Calculations on Pb2RuF8 (C2/m) with r2SCAN yield a net magnetic moment μ of 0.00 μB/atom.